DFT results

B3LYP gives Pb₂RbBr₅ (I4/mcm) a unit cell volume (32 atoms) of 1205 Å³.
r2SCAN predicts that AlNO₄ (P3₁21) has a cell volume of 177.1 Å³ and a number of formula units Z of 3.